Simulation summary

- trigonal Ti₆Al₂O (space group No. 164): MACE-MPA-0 (machine-learned potential) (remark: without LO-TO splitting) highest zone-center phonon frequency 490 cm⁻¹
- orthorhombic Cs₃TaS₂Se₂ (space group No. 42): PET-OMAD-S (machine-learned potential) (remark: without LO-TO splitting) highest zone-center phonon frequency 428 cm⁻¹
- alpha-SnSe, ε_[100] = -0.8%, uniaxial: rVV10 (remark: without LO-TO splitting) highest zone-center phonon frequency 175 cm⁻¹
- Ag2CdSiSe4 (space group I-42m), +1% uniaxial strain along [001]: SevenNet-l3i5+D3(BJ) (machine-learned potential) (remark: without LO-TO splitting) highest zone-center phonon frequency 410 cm⁻¹
- CaSc2HfO6 (space group R-3): DFT-r2SCAN (remark: without LO-TO splitting) highest zone-center phonon frequency 643 cm⁻¹
- tetragonal ordered MgS₀.₂Se₀.₈ (space group No. 139), (001)-plane biaxial strain: +1.5%: DFT-r2SCAN (remark: without LO-TO splitting) highest zone-center phonon frequency 336 cm⁻¹
- monoclinic Mg₄O₃F₂ (space group No. 12): DFT-PBEsol (remark: without LO-TO splitting) highest zone-center phonon frequency 587 cm⁻¹
- VTa2NbC4 (space group P4/mmm): DFT-PBEsol (remark: without LO-TO splitting) highest zone-center phonon frequency 759 cm⁻¹
- monoclinic SrZrSi₂O₇ (space group No. 5): DFT-r2SCAN (remark: without LO-TO splitting) highest zone-center phonon frequency 979 cm⁻¹
- tetragonal HfTiSi (space group No. 129), ε_[110] = +1.6%, uniaxial: DFT-r2SCAN (remark: without LO-TO splitting) highest zone-center phonon frequency 363 cm⁻¹
- CsCl-type RhIn, (001)-plane biaxial strain: -1%: SevenNet-0 (machine-learned potential) (remark: without LO-TO splitting) highest zone-center phonon frequency 156 cm⁻¹
- monoclinic ordered AuAlS₀.₅Se₁.₅ (space group No. 5): rVV10+U (remark: without LO-TO splitting) highest zone-center phonon frequency 367 cm⁻¹
- monoclinic ordered Ba₂AgAs₀.₅P₀.₅ (space group No. 10): DFT-PBEsol (remark: without LO-TO splitting) highest zone-center phonon frequency 192 cm⁻¹
- CdZnHg4Se4Te2 (space group Cm), at 4 GPa: DFT-r2SCAN (remark: without LO-TO splitting) highest zone-center phonon frequency 241 cm⁻¹
- monoclinic Nb₂NiSe₂S₄ (space group No. 12): r²SCAN+rVV10 (remark: has imaginary modes; without LO-TO splitting) highest zone-center phonon frequency 401 cm⁻¹
- Pd2Ni3In2 (space group C2/m): MACE-MPA-0 (machine-learned potential) (remark: without LO-TO splitting) highest zone-center phonon frequency 188 cm⁻¹